Computed values

When CuC$_{5}$O$_{2}$N$_{2}$H$_{3}$Br [Pmc2$_{1}$, #26] is calculated with r²SCAN+rVV10, the energy above hull is 249 meV/atom, the cohesive energy is 5.01 eV/atom, the states at Fermi level is 0.12 per eV per atom, the unenhanced Sommerfeld coefficient is 3.8 mJ/(mol K²) and the density is 2.64 g/cm³. We ran r2SCAN meta-GGA on La$_{6}$CoAu$_{2}$ [P2$_{1}$/c, #14] and found that its energy above hull is 32 meV/atom, its cohesive energy is 4.31 eV/atom, its states at Fermi level is 0.90 per eV per atom, its unenhanced Sommerfeld coefficient is 19.17 mJ/(mol K²), its density is 7.59 g/cm³ and its formation energy with spin-orbit coupling is -0.424 eV/atom. We ran r2SCAN meta-GGA on ScZr$_{2}$Rh [Immm, #71] and found that its energy above hull is 80 meV/atom, its cohesive energy is 5.67 eV/atom, its states at Fermi level is 0.80 per eV per atom, its unenhanced Sommerfeld coefficient is 7.56 mJ/(mol K²) and its density is 6.74 g/cm³. We ran r2SCAN meta-GGA on Mg$_{2}$Pt$_{2}$Ge [C2/c, #15] and found that its energy above hull is 9 meV/atom, its cohesive energy is 4.48 eV/atom, its states at Fermi level is 0.36 per eV per atom, its unenhanced Sommerfeld coefficient is 4.25 mJ/(mol K²), its density is 9.73 g/cm³ and its formation energy with spin-orbit coupling is -0.722 eV/atom. When Y$_{10}$Mg$_{3}$Ru [P6$_{3}$/mmc, #194] is calculated with r2SCAN meta-GGA, the energy above hull is 18 meV/atom, the cohesive energy is 3.89 eV/atom, the states at Fermi level is 0.91 per eV per atom, the unenhanced Sommerfeld coefficient is 30.0 mJ/(mol K²) and the density is 4.28 g/cm³. We ran r2SCAN meta-GGA on Ti$_{2}$Cr [I4/mmm, #139] and found that its energy above hull is 64 meV/atom, its cohesive energy is 4.22 eV/atom, its states at Fermi level is 0.56 per eV per atom, its unenhanced Sommerfeld coefficient is 3.93 mJ/(mol K²) and its density is 4.98 g/cm³. We ran r2SCAN meta-GGA on NiIrCuAl [F-43m, #216] and found that its energy above hull is 105 meV/atom, its cohesive energy is 5.23 eV/atom, its states at Fermi level is 0.44 per eV per atom, its unenhanced Sommerfeld coefficient is 4.16 mJ/(mol K²), its density is 11.48 g/cm³ and its formation energy with spin-orbit coupling is -0.405 eV/atom. We ran r2SCAN meta-GGA on Ba$_{2}$MgIn$_{6}$ [P-3m1, #164] and found that its energy above hull is 59 meV/atom, its cohesive energy is 2.71 eV/atom, its states at Fermi level is 0.44 per eV per atom, its unenhanced Sommerfeld coefficient is 9.45 mJ/(mol K²) and its density is 6.12 g/cm³. When CaCoP [P4/nmm, #129] is calculated with r²SCAN+rVV10, the energy above hull is 97 meV/atom, the cohesive energy is 4.41 eV/atom, the states at Fermi level is 0.47 per eV per atom, the unenhanced Sommerfeld coefficient is 3.30 mJ/(mol K²) and the density is 3.85 g/cm³. We ran r2SCAN meta-GGA on La$_{3}$Cu$_{4}$Al$_{2}$ [C2/m, #12] and found that its energy above hull is 3 meV/atom, its cohesive energy is 4.16 eV/atom, its states at Fermi level is 0.75 per eV per atom, its unenhanced Sommerfeld coefficient is 15.93 mJ/(mol K²) and its density is 6.27 g/cm³. When Ba5Ga2Bi [I4/mcm] is calculated with r2SCAN meta-GGA, the energy above hull is 0.0 meV/atom, the cohesive energy is 2.91 eV/atom, the states at Fermi level is 0.45 per eV per atom, the unenhanced Sommerfeld coefficient is 8.48 mJ/(mol K²), the density is 5.17 g/cm³ and the formation energy with spin-orbit coupling is -0.631 eV/atom. We ran r2SCAN meta-GGA on Sc3HfCu4 [R-3m] and found that its energy above hull is 26 meV/atom, its cohesive energy is 4.47 eV/atom, its states at Fermi level is 0.70 per eV per atom, its unenhanced Sommerfeld coefficient is 13.20 mJ/(mol K²), its density is 6.98 g/cm³ and its formation energy with spin-orbit coupling is -0.222 eV/atom. When HfZrGe2 [R-3m] is calculated with r2SCAN meta-GGA, the energy above hull is 27 meV/atom, the cohesive energy is 5.72 eV/atom, the states at Fermi level is 0.21 per eV per atom, the unenhanced Sommerfeld coefficient is 1.96 mJ/(mol K²), the density is 8.54 g/cm³ and the formation energy with spin-orbit coupling is -0.772 eV/atom. When LaMn$_{2}$Al$_{10}$ [Cmcm, #63] is calculated with r2SCAN meta-GGA, the energy above hull is 0.0 meV/atom, the cohesive energy is 3.86 eV/atom, the states at Fermi level is 0.37 per eV per atom, the unenhanced Sommerfeld coefficient is 11.4 mJ/(mol K²) and the density is 3.97 g/cm³. We ran r2SCAN meta-GGA on Y2MnPd9 [P4/mmm] and found that its energy above hull is 20 meV/atom, its cohesive energy is 4.72 eV/atom, its states at Fermi level is 0.66 per eV per atom, its unenhanced Sommerfeld coefficient is 18.6 mJ/(mol K²) and its density is 10.03 g/cm³. We ran r²SCAN+rVV10 on Ag$_{2}$PbCuBr$_{6}$ [P1, #1] and found that its energy above hull is 61 meV/atom, its cohesive energy is 2.80 eV/atom, its states at Fermi level is 0.22 per eV per atom, its unenhanced Sommerfeld coefficient is 5.2 mJ/(mol K²), its density is 5.83 g/cm³ and its formation energy with spin-orbit coupling is -0.526 eV/atom. When PdAl4Ge [I41/amd] is calculated with r2SCAN meta-GGA, the energy above hull is 3 meV/atom, the cohesive energy is 4.06 eV/atom, the states at Fermi level is 0.21 per eV per atom, the unenhanced Sommerfeld coefficient is 3.00 mJ/(mol K²) and the density is 4.46 g/cm³. When Mg$_{8}$Ir$_{2}$Bi [Cm, #8] is calculated with r2SCAN meta-GGA, the energy above hull is 106 meV/atom, the cohesive energy is 2.97 eV/atom, the states at Fermi level is 0.32 per eV per atom, the unenhanced Sommerfeld coefficient is 8.2 mJ/(mol K²), the density is 6.01 g/cm³ and the formation energy with spin-orbit coupling is -0.210 eV/atom. We ran r2SCAN meta-GGA on RhAuZn$_{2}$ [P4/mmm, #123] and found that its energy above hull is 23 meV/atom, its cohesive energy is 3.33 eV/atom, its states at Fermi level is 0.32 per eV per atom, its unenhanced Sommerfeld coefficient is 3.00 mJ/(mol K²), its density is 12.43 g/cm³ and its formation energy with spin-orbit coupling is -0.387 eV/atom. We ran r2SCAN meta-GGA on MnIrAl$_{2}$ [I4/mmm, #139] and found that its energy above hull is 29 meV/atom, its cohesive energy is 5.10 eV/atom, its states at Fermi level is 0.32 per eV per atom, its unenhanced Sommerfeld coefficient is 2.96 mJ/(mol K²), its density is 9.14 g/cm³ and its formation energy with spin-orbit coupling is -0.704 eV/atom. We ran r2SCAN meta-GGA on CaY$_{2}$ [I4/mmm, #139] and found that its energy above hull is 96 meV/atom, its cohesive energy is 3.35 eV/atom, its states at Fermi level is 0.97 per eV per atom, its unenhanced Sommerfeld coefficient is 6.87 mJ/(mol K²) and its density is 3.33 g/cm³. We ran r2SCAN meta-GGA on Mg8Pd2In3 [Cmmm] and found that its energy above hull is 71 meV/atom, its cohesive energy is 2.50 eV/atom, its states at Fermi level is 0.34 per eV per atom, its unenhanced Sommerfeld coefficient is 10.4 mJ/(mol K²) and its density is 4.36 g/cm³. When Bi$_{2}$Se [P-3m1, #164] is calculated with r²SCAN+rVV10, the energy above hull is 7 meV/atom, the cohesive energy is 2.84 eV/atom, the states at Fermi level is 0.05 per eV per atom, the unenhanced Sommerfeld coefficient is 0.36 mJ/(mol K²), the density is 8.67 g/cm³ and the formation energy with spin-orbit coupling is -0.198 eV/atom. We ran r2SCAN meta-GGA on ScHf$_{2}$Ga$_{2}$ [P4/mbm, #127] and found that its energy above hull is 55 meV/atom, its cohesive energy is 5.00 eV/atom, its states at Fermi level is 0.69 per eV per atom, its unenhanced Sommerfeld coefficient is 8.15 mJ/(mol K²), its density is 9.26 g/cm³ and its formation energy with spin-orbit coupling is -0.516 eV/atom. When CaPt$_{2}$Ga$_{2}$ [P4/nmm, #129] is calculated with r2SCAN meta-GGA, the energy above hull is 0.0 meV/atom, the cohesive energy is 4.78 eV/atom, the states at Fermi level is 0.43 per eV per atom, the unenhanced Sommerfeld coefficient is 5.05 mJ/(mol K²), the density is 10.2 g/cm³ and the formation energy with spin-orbit coupling is -0.933 eV/atom. We ran r2SCAN meta-GGA on LaIrCuSi2 [I-4m2] and found that its energy above hull is 91 meV/atom, its cohesive energy is 5.64 eV/atom, its states at Fermi level is 0.47 per eV per atom, its unenhanced Sommerfeld coefficient is 5.55 mJ/(mol K²), its density is 8.59 g/cm³ and its formation energy with spin-orbit coupling is -0.781 eV/atom. When RhPdAs [F-43m, #216] is calculated with r2SCAN meta-GGA, the energy above hull is 85 meV/atom, the cohesive energy is 4.55 eV/atom, the states at Fermi level is 0.60 per eV per atom, the unenhanced Sommerfeld coefficient is 4.26 mJ/(mol K²) and the density is 9.82 g/cm³. When Ag7Au2Al2 [C2/m] is calculated with r2SCAN meta-GGA, the energy above hull is 74 meV/atom, the cohesive energy is 3.18 eV/atom, the states at Fermi level is 0.26 per eV per atom, the unenhanced Sommerfeld coefficient is 6.8 mJ/(mol K²), the density is 10.52 g/cm³ and the formation energy with spin-orbit coupling is -0.088 eV/atom. We ran r2SCAN meta-GGA on Fe2TiSb [Fm-3m] and found that its energy above hull is 137 meV/atom, its cohesive energy is 4.29 eV/atom, its states at Fermi level is 0.29 per eV per atom, its unenhanced Sommerfeld coefficient is 2.68 mJ/(mol K²), its density is 8.38 g/cm³ and its formation energy with spin-orbit coupling is -0.143 eV/atom. We ran r2SCAN meta-GGA on TiRhAl [P6$_{3}$/mmc, #194] and found that its energy above hull is 70 meV/atom, its cohesive energy is 5.40 eV/atom, its states at Fermi level is 0.42 per eV per atom, its unenhanced Sommerfeld coefficient is 2.97 mJ/(mol K²) and its density is 6.70 g/cm³. When W$_{5}$RhIr$_{4}$ [P4/mmm, #123] is calculated with r2SCAN meta-GGA, the energy above hull is 14 meV/atom, the cohesive energy is 7.64 eV/atom, the states at Fermi level is 0.40 per eV per atom, the unenhanced Sommerfeld coefficient is 9.5 mJ/(mol K²), the density is 20.04 g/cm³ and the formation energy with spin-orbit coupling is -0.257 eV/atom. When Y$_{4}$Sc$_{3}$ [C2/m, #12] is calculated with r2SCAN meta-GGA, the energy above hull is 96 meV/atom, the cohesive energy is 3.98 eV/atom, the states at Fermi level is 1.21 per eV per atom, the unenhanced Sommerfeld coefficient is 20.02 mJ/(mol K²) and the density is 3.90 g/cm³.